Computed values

A (10-10) slab of Ca4GeO6 (R-3c, #167) was studied in DFT (r2SCAN), where its surface energy per unit area equals 1.24 J m-2.

The (13-3) surface of LiGaBr4 (P21/c) (ending in 0.5 Br (out of LiGaBr4) over half a plane of LiGaBr4, LiGaBr3.5 (out of LiGaBr4) and LiGaBr4) was studied in r²SCAN+rVV10, where its surface energy per unit area equals 0.15 J m-2.

A (0001) slab of Zr3Al4C6 (R-3m, #166) (Al termination above C) was studied in DFT (r2SCAN), where its surface energy per unit area equals 1.19 J m-2.

Within DFT (r2SCAN), a (010) slab of Li4Si2H (Cmmm, #65) (half a plane of Li2H termination above Li) is found to have a surface energy per unit area of 0.57 J m-2.

Within DFT (r2SCAN), the (301) surface of RbNb3Mo2O14 (Imm2) (remark: may be polar) is found to have a surface energy per unit area of 0.78 J m-2.

Within DFT (PBEsol), a (101) slab of PdS (P42/mmc, #131) (9.1 Å thick film) is found to have a surface energy per unit area of 0.76 J m-2.

The (10-11) surface of SrInGe4N7 (P63mc) was studied in DFT (r2SCAN) (remark: may be polar), where its surface energy per unit area equals 1.85 J m-2.

A (110) slab of Ag2CdGeSe4 (I-4, #82) was studied in r²SCAN+rVV10 (remark: perhaps lowered by a distortion), where its surface energy per unit area equals 0.52 J m-2.

Within DFT (r2SCAN), a (001) slab of NaCu5V2S8 (P-42m, #111) is found to have a surface energy per unit area of 0.12 J m-2.

Within r²SCAN+rVV10, a (010) slab of Y6Bi5Se (C2/m, #12) (Y2Bi2 termination above Y2BiSe) is found to have a surface energy per unit area of 1.18 J m-2.

A (11-1) slab of PrCuS2 (P21/c, #14) was studied in DFT (r2SCAN), where its surface energy per unit area equals 0.51 J m-2.

Within DFT (r2SCAN), a (100) slab of NbSiO4 (I41/amd, #141) is found to have a surface energy per unit area of 0.85 J m-2.

Within DFT (r2SCAN), a (100) slab of W2Cr (I4/mmm, #139) (7.6 Å thick film) is found to have a surface energy per unit area of 3.61 J m-2.

Within DFT (PBEsol), a (100) slab of NiAl2 (C2/m, #12) (19.2 Å thick film) is found to have a surface energy per unit area of 1.21 J m-2.

Within DFT (r2SCAN), a (10-1) slab of SnNbO4 (Cm, #8) is found to have a surface energy per unit area of 0.61 J m-2.

A (11-2) slab of Ba(O2)2 (C2/c, #15) was studied in r²SCAN+rVV10, where its surface energy per unit area equals 0.40 J m-2.

A (111) slab of Ti2TaGe2 (P4/mbm, #127) was studied in DFT (r2SCAN), where its surface energy per unit area equals 2.07 J m-2.

A (11-20) slab of BaGeOsO6 (P312, #149) (5.2 Å thick film) was studied in hybrid DFT (HSE06), where its surface energy per unit area equals 0.22 J m-2.

Within HSEsol, the (010) surface of NbRhNi (Amm2) (3.6 Å film) (remark: doubtful: it includes the strain energy of another functional's geometry) is found to have a surface energy per unit area of 2.76 J m-2.

Within DFT (r2SCAN), a (001) slab of BaLaRuGeO (P4/nmm, #129) is found to have a surface energy per unit area of 0.30 J m-2.

Within DFT (r2SCAN), a (210) slab of FeSi-type RuSi (P213, #198) is found to have a surface energy per unit area of 2.45 J m-2.

Within DFT (r2SCAN), a (013) slab of TaRuP (Pnma, #62) is found to have a surface energy per unit area of 2.30 J m-2.

Within DFT (r2SCAN), a (100) slab of Ba2Ti3O8 (C2/m, #12) (Ba termination above O) is found to have a surface energy per unit area of 0.75 J m-2.

Within DFT (r2SCAN), a (105) slab of ScTi2N2 (Immm, #71) is found to have a surface energy per unit area of 1.85 J m-2.